Pt (space group Im-3m) | SevenNet-l3i5 (machine-learned potential) | unit-cell volume (2 atoms) 31.88 Å³ | volume per atom 15.94 Å³